Computed values

compound & space group & theory & remark & total spin moment [μB/formula unit] \\
\hline
trilithium bismuthide (Li3Bi) & Pm-3m & HSE & - & 0.00 \\
La3NiPt & P21/m & r²SCAN & - & 0.11 \\
Sr2CrHfO6 & Fm-3m & r²SCAN & another spin order may be lower & 2.0 \\
CaCuSnS2 & R-3m & r²SCAN & - & 0.00 \\
hexagonal FeGe & P6/mmm & r2SCAN+SOC & other calculations of this phase find no net moment & 2.23 \\
Ag8Cd15Al8ReO32 & P1 & r²SCAN & the magnetic order is undecided & 2.99 \\
BaThN2 & P63/mmc & r²SCAN & - & 0.00 \\
MnPdO4 & P21/c & HSE & - & 0.00 \\
Ca2VO4 & I4/mmm & optB86b-vdW & other calculations of this phase find no net moment & 0.77 \\
CaF2·3H2O & P1 & r2SCAN+D3 & - & 0.00 \\
lithium metaniobate (LiNbO3) & P63 & HSE & - & 0.00 \\
AgRhS2 & R-3m & r2SCAN+rVV10 & - & 0.00 \\